HSE06 hybrid DFT gives a randomly mixed alloy of CuSc0.9Ga0.1O2 (space group R-3m) an Ec(Γ) − E_VBM of 3.76 eV. r2SCAN meta-GGA predicts that UIrPt4 (space group F-43m) has a Fermi-level density of states g(EF) in the presence of SOC of 1.01 per eV per atom. GW (G₀W₀@r2SCAN) gives MgAs2P2 (space group P21/c) a 50th-percentile optical transition energy of 4.873 eV. r2SCAN+rVV10 gives glassy C0.56Si0.44 (2.352 g/cc) (remark: a learned potential made the glass) a pressure of -8.2 GPa. PBEsol+D3(BJ) gives Ga2TeS (space group R3m) (-3% axial strain in the [1-100] direction) an atomic volume of 23.9 A^3/atom. r2SCAN meta-GGA gives Zr4IrBi2 (space group I4/mcm) a shear modulus G of 51.1 GPa, an E of 129 GPa, a Poisson's ratio (μ) of 0.26, a D_calc of 9.61 g/cc, an inverse volume compressibility of 88.0 GPa and a universal anisotropy index A^U of 0.22. r2SCAN meta-GGA predicts that Pd3Cu2Ag2 (space group C2/m) has a shear modulus G of 42.2 GPa, an E of 116 GPa, a Poisson's ratio (μ) of 0.37, a D_calc of 10.7 g/cc, an inverse volume compressibility of 150 GPa and a universal anisotropy index A^U of 3.0. DFT (PBEsol) predicts that MgScSi6 (space group P4/mmm) (on the lattice of MgScGa6) has an electronic density of states near the Fermi level (within about 0.2 eV) of 0.366 states/eV per atom.